With r2SCAN+rVV10, we obtain for AgAlI4 [I-4] a hole effective mass in the ab plane of 1.9 m_e and a mh* along c of 1.6 m_e.
Calculations on LiNdGeO4 [Pbcn] with r²SCAN yield an effective hole mass parallel to a of 2.4 m_e, a mh* along c of 2.8 m_e and a hole effective mass along b of 25 m_e.